DFT results

When Sr2Ir2InSi (P4mm) is calculated with DFT-r2SCAN, the energy above hull (E_hull) is 71 meV atom⁻¹, the E_coh per atom is 4.76 eV atom⁻¹, the D(EF) is 0.46 per eV per atom, the unenhanced Sommerfeld coefficient γ is 6.42 mJ/(mol K²), the mass per unit volume is 7.99 g cm⁻³ and the spin-orbit-corrected formation energy per atom is -0.595 eV atom⁻¹. When titanium iridium germanide (TiIrGe) (P-6m2, No. 187) is calculated with PBEsol+DMFT, the Sommerfeld constant is 5.400 mJ/(mol K²). We ran DFT-r2SCAN on radium cobalt nitride (Ra3CoN3) (P63/m, No. 176) and found that its E_coh per atom is 3.80 eV atom⁻¹, its D(EF) is 0.59 per eV per atom, its unenhanced Sommerfeld coefficient γ is 9.66 mJ/(mol K²), its mass per unit volume is 7.40 g cm⁻³ and its spin-orbit-corrected formation energy per atom is -0.454 eV atom⁻¹. When CaZr4Zn5 (P4/mmm) is calculated with DFT-r2SCAN, the energy above hull (E_hull) is 23 meV atom⁻¹, the E_coh per atom is 3.51 eV atom⁻¹, the D(EF) is 0.26 per eV per atom, the unenhanced Sommerfeld coefficient γ is 6.1 mJ/(mol K²) and the mass per unit volume is 6.30 g cm⁻³. We ran DFT-r2SCAN on MgAgGa4 intermetallic (F-43m, No. 216) and found that its energy above hull (E_hull) is 186 meV atom⁻¹, its E_coh per atom is 2.55 eV atom⁻¹, its D(EF) is 0.33 per eV per atom, its unenhanced Sommerfeld coefficient γ is 4.68 mJ/(mol K²) and its mass per unit volume is 6.17 g cm⁻³. When yttrium palladium silicide (Y2Pd21Si6) (Fm-3m, No. 225) is calculated with DFT-r2SCAN, the energy above hull (E_hull) is 1 meV atom⁻¹, the E_coh per atom is 4.95 eV atom⁻¹, the D(EF) is 0.47 per eV per atom, the unenhanced Sommerfeld coefficient γ is 31.9 mJ/(mol K²) and the mass per unit volume is 9.57 g cm⁻³. When HfNi4Ag (F-43m) is calculated with PBEsol+DMFT, the Sommerfeld constant is 13.542 mJ/(mol K²). We ran DFT-r2SCAN on Sc3Ru2Ir intermetallic (P-3m1, No. 164) and found that its energy above hull (E_hull) is 0.0 meV atom⁻¹, its E_coh per atom is 6.08 eV atom⁻¹, its D(EF) is 0.48 per eV per atom, its unenhanced Sommerfeld coefficient γ is 6.84 mJ/(mol K²), its mass per unit volume is 8.97 g cm⁻³ and its spin-orbit-corrected formation energy per atom is -0.777 eV atom⁻¹. We ran PBEsol+DMFT on PtAuNiGa intermetallic (P4/nmm, No. 129) and found that its Sommerfeld constant is 5.680 mJ/(mol K²). When scandium zinc oxide (Sc3ZnO) (Pm-3m, No. 221) is calculated with r2SCAN, harmonic, at constant volume, the Cv (r2SCAN, harmonic, T = 298 K) is 109.0 J/(mol K). When Sc6FeAl2 intermetallic (P-62m, No. 189) is calculated with DFT-r2SCAN, the energy above hull (E_hull) is 73 meV atom⁻¹, the E_coh per atom is 4.22 eV atom⁻¹, the D(EF) is 0.78 per eV per atom, the unenhanced Sommerfeld coefficient γ is 16.56 mJ/(mol K²) and the mass per unit volume is 3.30 g cm⁻³. We ran DFT-r2SCAN on VRhPt2 intermetallic (P4/mmm, No. 123) and found that its energy above hull (E_hull) is 0.0 meV atom⁻¹, its E_coh per atom is 5.87 eV atom⁻¹, its D(EF) is 0.97 per eV per atom, its unenhanced Sommerfeld coefficient γ is 9.12 mJ/(mol K²), its mass per unit volume is 15.75 g cm⁻³ and its spin-orbit-corrected formation energy per atom is -0.499 eV atom⁻¹. We ran PBEsol+DMFT on yttrium ruthenium germanide (YRuGe3) (I4mm, No. 107) and found that its Sommerfeld constant is 4.540 mJ/(mol K²). We ran DFT-r2SCAN on strontium calcium tin nitride (Sr5Ca2Sn3N2) (Cmmm, No. 65) and found that its energy above hull (E_hull) is 5 meV atom⁻¹, its E_coh per atom is 3.56 eV atom⁻¹, its D(EF) is 0.10 per eV per atom, its unenhanced Sommerfeld coefficient γ is 2.8 mJ/(mol K²), its mass per unit volume is 4.53 g cm⁻³ and its spin-orbit-corrected formation energy per atom is -0.848 eV atom⁻¹. When tantalum niobium germanide (TaNb2Ge2) (P4/mbm, No. 127) is calculated with DFT-r2SCAN, the energy above hull (E_hull) is 34 meV atom⁻¹, the E_coh per atom is 6.17 eV atom⁻¹, the D(EF) is 0.57 per eV per atom, the unenhanced Sommerfeld coefficient γ is 6.75 mJ/(mol K²), the mass per unit volume is 10.23 g cm⁻³ and the spin-orbit-corrected formation energy per atom is -0.462 eV atom⁻¹. When Si0.81Y0.14Al0.05OxNy glass (N/(N+O) = 0.19) is calculated with r2SCAN+rVV10 (remark: a learned potential made the glass), the vibrational entropy at 300 K is 1.68 k_B per atom and the E_ZPE is 99.9 meV atom⁻¹. We ran DFT-r2SCAN on zinc-blende HgTe and found that its overall Grueneisen parameter (T = 300 K) is 0.720, its isobaric heat capacity at 300 K is 49.28 J/(mol K) and its absolute entropy at 298.15 K is 108.78 J/(mol K). In the lab, it shows a Grüneisen parameter of 0.46 (high-temperature value, thermal expansion), a heat capacity of 53.8 J/(mol K) (300 K) and a standard entropy of 106.7 J/(mol K) (298 K). When Sr2LaAuO6 (P21/c) (element: Au) is calculated with a learned potential, harmonic, at constant volume, on a structure that the potential relaxed and DFT didn't, the harmonic heat capacity at 298 K by a learned potential is 203 J/(mol K). We ran DFT-r2SCAN on Cu4Ge2ScSi2Y2 (Immm, No. 71) and found that its energy above hull (E_hull) is 28 meV atom⁻¹, its E_coh per atom is 4.75 eV atom⁻¹, its D(EF) is 0.18 per eV per atom, its unenhanced Sommerfeld coefficient γ is 4.5 mJ/(mol K²) and its mass per unit volume is 6.21 g cm⁻³. We ran DFT-r2SCAN on tantalum cobalt boride (TaCoB) (Pnma, No. 62) and found that its energy above hull (E_hull) is 41 meV atom⁻¹, its E_coh per atom is 6.86 eV atom⁻¹, its D(EF) is 0.64 per eV per atom, its unenhanced Sommerfeld coefficient γ is 4.53 mJ/(mol K²), its mass per unit volume is 12.9 g cm⁻³ and its spin-orbit-corrected formation energy per atom is -0.576 eV atom⁻¹. When OP2Sr4 (Cmce, No. 64) is calculated with r2SCAN+rVV10, the heat capacity Cv at 50 K is 61.6 J/(mol K), the heat capacity Cv at 100 K is 114.8 J/(mol K), the heat capacity Cv at 200 K is 151.9 J/(mol K), the heat capacity Cv at 298 K is 163.1 J/(mol K), the heat capacity Cv at 600 K is 171.5 J/(mol K) and the heat capacity Cv at 1000 K is 173.6 J/(mol K). We ran PBEsol+DMFT at 600 K with a fixed double counting on Hf2ZrNi9 intermetallic (R-3m, No. 166) (double counting: fixed, bands: pbesol, kelvin: 600) and found that its magnetic-ion character at the poorer band edge in DMFT, set to 0 if gapless or if a wide band determines the gap is 0.00 % and its electronic heat capacity coefficient by DMFT is 12 mJ/(mol K²). We ran DFT-r2SCAN on B2CCa2Ru2 (C2/m, No. 12) and found that its energy above hull (E_hull) is 36 meV atom⁻¹, its E_coh per atom is 5.58 eV atom⁻¹, its D(EF) is 0.56 per eV per atom, its unenhanced Sommerfeld coefficient γ is 9.31 mJ/(mol K²) and its mass per unit volume is 4.77 g cm⁻³. We ran DFT (LDA) on Au and found that its average linear CTE at 300 K is 13.45 ×10⁻⁶ K⁻¹, its overall Grueneisen parameter (T = 300 K) is 3.196, its isobaric heat capacity at 300 K is 25.62 J/(mol K) and its absolute entropy at 298.15 K is 47.05 J/(mol K). Measurements on it find a linear thermal expansion coefficient of 14.2 10⁻⁶/K (fcc, 293 K), a Grüneisen parameter of 2.97, a heat capacity of 25.4 J/(mol K) (293 K) and a standard entropy of 47.4 J/(mol K) (fcc, 298.15 K).